With DFT-r2SCAN, we obtain for rhombohedral PdAuAl4 (space group R-3m, rhombohedral) a conventional cell volume (hexagonal axes) of 317.3 Å³ and a number of formula units Z of 3.

With DFT (LDA), we obtain for tetragonal WMoO6 (space group P4/mmm, tetragonal) a unit-cell volume of 108.1 Å³ and a number of formula units Z of 1.

With DFT-r2SCAN, we obtain for hexagonal LiMg4Os2H13 (space group P6_3/mmc, hexagonal) a cell volume V (40 atoms) of 350.8 Å³.

Calculations on Ga4PAs2Sb (space group Amm2) with DFT-PBEsol yield a unit cell volume of 375.0 Å³ and a number of formula units Z of 2.

With vdW-DF-C09, we obtain for orthorhombic IrCo2Ni (space group Pmm2, orthorhombic) a conventional cell volume (Z = 1) of 46.16 Å³ and a volume per atom of 11.54 Å³.

With DFT-r2SCAN, we obtain for rhombohedral Sc4Mg3In (space group R-3m, rhombohedral) a cell volume (hexagonal axes, 24 atoms) of 547.7 Å³.

Calculations on Ni2Au (space group I4/mmm) with DFT-r2SCAN yield a cell volume of 77.58 Å³ and a number of formula units Z of 2.

With r2SCAN+rVV10, we obtain for monoclinic PdPtCl6 (space group C2/m, monoclinic) a unit cell volume (16 atoms) of 358.7 Å³ and a volume per atom of 22.42 Å³.

Calculations on rhombohedral Hg5S3Se2 (space group R3m, rhombohedral) with Stillinger-Weber (force field) yield a conventional cell volume (hexagonal axes) of 788.0 Å³ and a number of formula units Z of 3.

Calculations on tetragonal LaPt2As2 (space group I4/mmm, tetragonal) with DFT-r2SCAN yield a volume of the unit cell of 202.4 Å³ and a number of atoms in the cell of 10.

Calculations on Hf2Pd3P3 (space group Pnma) with DFT-PBEsol yield a cell volume V (Z = 4) of 504.0 Å³.

With DFT-r2SCAN, we obtain for orthorhombic Sr4ZnSi3 (space group Amm2, orthorhombic) a unit cell volume (Z = 2) of 460.3 Å³ and a volume per atom of 28.77 Å³.

Calculations on hexagonal ZrRh6Si3P (space group P-6m2, hexagonal) with DFT-r2SCAN yield a unit cell volume of 154.0 Å³, a number of atoms in the cell of 11 and a volume per atom of 14.00 Å³.

With PET-MAD-S 1.6+D3(BJ) (machine-learned potential), we obtain for orthorhombic HfNCl (space group Pmmn, orthorhombic) a unit-cell volume of 115.0 Å³ and a number of atoms in the cell of 6.

With r2SCAN+rVV10, we obtain for Mg11Al2O2(NH)2(CN2)9Cl2 (space group P-3m1) a unit cell volume of 533.8 Å³, a number of formula units Z of 1 and a volume per atom of 11.12 Å³.

Calculations on rhombohedral Mg2Be3SSe4 (space group R3m, rhombohedral) with PET-OMat-S (machine-learned potential) yield a cell volume (hexagonal axes) of 608.1 Å³, a number of atoms in the cell of 30 and a volume per atom of 20.27 Å³.